First-principles data

Compound, Symmetry, Functional, Result
Tl2CdSe2, Pbam, r2SCAN, volume of the unit cell 307.6 Å³; number of atoms in the cell 10
rhombohedral GaB4P5, R3m, TM, volume of the unit cell (hexagonal axes) 386.3 Å³; number of atoms in the cell 30
monoclinic Ir4SiGe3, Pm, PBEsol, volume of the unit cell 120.7 Å³; number of formula units Z 1; volume per atom 15.09 Å³
tetragonal Mo2MgO4, I-4m2, r2SCAN, volume of the unit cell (Z = 4) 298.8 Å³
wurtzite AlAs, P63mc, PBEsol, volume of the unit cell 91.65 Å³; number of formula units Z 2
cubic IrLiRb2O6, Fm-3m, r2SCAN, volume of the unit cell 552.5 Å³; number of atoms in the cell 40
tetragonal WHg2MgN4, I-42m, PET-MAD-S 1.6 (machine-learned potential), volume of the unit cell (16 atoms) 240.2 Å³; volume per atom 15.01 Å³
chalcopyrite MgGeP2, -, r2SCAN, volume of the unit cell (16 atoms) 351.8 Å³
tetragonal CuEuSF, P4/nmm, r2SCAN, volume of the unit cell (Z = 2) 130.6 Å³; volume per atom 16.33 Å³
orthorhombic IrRu3Te8, Pnma, r2SCAN, volume of the unit cell (Z = 4) 1125 Å³
hexagonal HfN, P63/mmc, CHGNet 0.3.0 (machine-learned potential), volume of the unit cell (Z = 4) 93.28 Å³
tetragonal Pt3RuY2Si4, P-4m2, r2SCAN+rVV10, volume of the unit cell (Z = 1) 167.4 Å³; volume per atom 16.74 Å³
tetragonal HgAg2I4, I-4, r2SCAN, volume of the unit cell 534.4 Å³; number of formula units Z 2; volume per atom 38.17 Å³
tetragonal Rh2LaSrN2, P-4m2, HSE06, volume of the unit cell 108.5 Å³; number of atoms in the cell 6
trigonal LaHg2NaP2, P-3m1, PBEsol, volume of the unit cell (6 atoms) 137.9 Å³; volume per atom 22.98 Å³
trigonal Sc2CH2, P-3m1, rVV10, volume of the unit cell 54.50 Å³; number of atoms in the cell 5
triclinic Si2Te3, P1, r2SCAN, volume of the unit cell (10 atoms) 286.2 Å³
orthorhombic InCN2F, Pmmm, HSE06, volume of the unit cell (Z = 1) 75.40 Å³
BaTiO2S, P4/mmm, PBE, volume of the unit cell 82.09 Å³; number of formula units Z 1; volume per atom 16.42 Å³
orthorhombic AlGa3Sb3N, Pmm2, WC, volume of the unit cell 185.6 Å³; number of atoms in the cell 8; volume per atom 23.20 Å³
tetragonal ScYSi, I4/mmm, r2SCAN, volume of the unit cell 274.9 Å³; number of formula units Z 4; volume per atom 22.91 Å³
gamma-BeNa2F4, -, r2SCAN+rVV10, volume of the unit cell (Z = 4) 335.4 Å³; volume per atom 11.98 Å³
orthorhombic Cu2V, Cmcm, PBEsol, volume of the unit cell (Z = 4) 143.0 Å³; volume per atom 11.92 Å³
monoclinic Sr6P3S, P21/c, r2SCAN+rVV10, volume of the unit cell (20 atoms) 638.4 Å³